DFT results

Zr2CoAs [P21/m]; r2SCAN; maximum local magnetic moment: 1.08 μB; saturation magnetisation μ_0M_s: 0.00 T; magnitude of the spin polarisation P at the Fermi energy: 0.00 %; E(lowest non-FM order) − E(FM): -33 meV per magnetic atom
Co6Ga5Ge [Cmmm, no. 65]; r2SCAN; maximum local magnetic moment: 0.82 μB; saturation magnetisation μ_0M_s: 0.00 T; magnitude of the spin polarisation P at the Fermi energy: 0.00 %; E(lowest non-FM order) − E(FM): -21 meV per magnetic atom
Bi5O12V2 [C2, no. 5]; r²SCAN+U; maximum local magnetic moment: 0.78 μB; saturation magnetisation μ_0M_s: 0.00 T; E(lowest non-FM order) − E(FM): -2 meV per magnetic atom
Cl3Eu3Pt [I4_132, no. 214]; r²SCAN+rVV10; maximum local magnetic moment: 6.85 μB; saturation magnetisation μ_0M_s: 1.27 T; magnitude of the spin polarisation P at the Fermi energy: 100 %; E(lowest non-FM order) − E(FM): 36 meV per magnetic atom
Fe15O16 [P1, no. 1]; r²SCAN+U; maximum local magnetic moment: 3.94 μB; saturation magnetisation μ_0M_s: 0.14 T; E(lowest non-FM order) − E(FM): -58 meV per magnetic atom
Na4NpO5 [I4/m, no. 87]; r²SCAN+rVV10; maximum local magnetic moment: 0.98 μB; saturation magnetisation μ_0M_s: 0.00 T; E(lowest non-FM order) − E(FM): -3 meV per magnetic atom
CuC2N2H10Cl4 [P2_1/c, no. 14]; r²SCAN+rVV10; maximum local magnetic moment: 0.58 μB; saturation magnetisation μ_0M_s: 0.00 T; E(lowest non-FM order) − E(FM): -5 meV per magnetic atom
La2RuCN2 [Immm]; r²SCAN+rVV10 (remark: the magnetic order is undecided); maximum local magnetic moment: 0.48 μB; saturation magnetisation μ_0M_s: 0.00 T; magnitude of the spin polarisation P at the Fermi energy: 0.00 %; E(lowest non-FM order) − E(FM): -2 meV per magnetic atom
V3(PO4)2 [R-3m]; HSE06; maximum local magnetic moment: 2.20 μB; saturation magnetisation μ_0M_s: 0.00 T; E(lowest non-FM order) − E(FM): -223 meV per magnetic atom
CrO16Sn7 [Immm, no. 71]; r²SCANh; maximum local magnetic moment: 1.75 μB; saturation magnetisation μ_0M_s: 0.00 T; E(lowest non-FM order) − E(FM): -2 meV per magnetic atom
LiMnRu8 [P-6m2, no. 187]; r2SCAN; maximum local magnetic moment: 3.42 μB; saturation magnetisation μ_0M_s: 0.00 T; magnitude of the spin polarisation P at the Fermi energy: 0.00 %; E(lowest non-FM order) − E(FM): -223 meV per magnetic atom
MnOsSc [Imma, no. 74]; r2SCAN; maximum local magnetic moment: 3.28 μB; saturation magnetisation μ_0M_s: 0.00 T; magnitude of the spin polarisation P at the Fermi energy: 0.00 %; E(lowest non-FM order) − E(FM): -118 meV per magnetic atom
CoSe4Ti2 [C2/m, no. 12]; r2SCAN; maximum local magnetic moment: 1.84 μB; saturation magnetisation μ_0M_s: 0.00 T; magnitude of the spin polarisation P at the Fermi energy: 0.00 %; E(lowest non-FM order) − E(FM): -8 meV per magnetic atom
F4MnSn [P-1, no. 2]; r²SCAN+U; maximum local magnetic moment: 4.25 μB; saturation magnetisation μ_0M_s: 0.00 T; E(lowest non-FM order) − E(FM): -10 meV per magnetic atom
Al6Ni5O14 [P-1, no. 2]; r2SCAN (remark: the magnetic order is undecided); maximum local magnetic moment: 1.64 μB; saturation magnetisation μ_0M_s: 0.10 T; E(lowest non-FM order) − E(FM): -93 meV per magnetic atom
MoNiO6Ti [P-42_1m, no. 113]; r²SCAN+U (remark: the magnetic order is undecided); maximum local magnetic moment: 1.66 μB; saturation magnetisation μ_0M_s: 0.24 T; E(lowest non-FM order) − E(FM): 0.0 meV per magnetic atom
LiO6V3 [P1, no. 1]; r²SCAN+U+rVV10; maximum local magnetic moment: 1.42 μB; saturation magnetisation μ_0M_s: 0.00 T; E(lowest non-FM order) − E(FM): -1 meV per magnetic atom
Ca8Ge11MoO32 [C2]; r2SCAN (remark: the magnetic order is undecided); maximum local magnetic moment: 1.02 μB; saturation magnetisation μ_0M_s: 0.04 T; E(lowest non-FM order) − E(FM): 0.0 meV per magnetic atom
tetragonal O7Ru2Sr3; r2SCAN (remark: the magnetic order is undecided); maximum local magnetic moment: 1.14 μB; saturation magnetisation μ_0M_s: 0.30 T; magnitude of the spin polarisation P at the Fermi energy: 84 %; E(lowest non-FM order) − E(FM): 0.0 meV per magnetic atom
O2Pu2S [P-3m1, no. 164]; r2SCAN; maximum local magnetic moment: 4.30 μB
MnO8Ra4Ti [Cmmm, no. 65]; r²SCAN+U; maximum local magnetic moment: 2.66 μB; saturation magnetisation μ_0M_s: 0.00 T; E(lowest non-FM order) − E(FM): -5 meV per magnetic atom
OScTi [P4/nmm, no. 129]; r2SCAN; maximum local magnetic moment: 0.59 μB; saturation magnetisation μ_0M_s: 0.00 T; magnitude of the spin polarisation P at the Fermi energy: 0.00 %; E(lowest non-FM order) − E(FM): -32 meV per magnetic atom
CoN3Th2 [Immm, no. 71]; r2SCAN; maximum local magnetic moment: 0.40 μB; saturation magnetisation μ_0M_s: 0.00 T; magnitude of the spin polarisation P at the Fermi energy: 0.00 %; E(lowest non-FM order) − E(FM): -8 meV per magnetic atom
Co2GaY [Pmma, no. 51]; r2SCAN (remark: the magnetic order is undecided); maximum local magnetic moment: 1.90 μB; saturation magnetisation μ_0M_s: 0.00 T; magnitude of the spin polarisation P at the Fermi energy: 0.00 %; E(lowest non-FM order) − E(FM): -1 meV per magnetic atom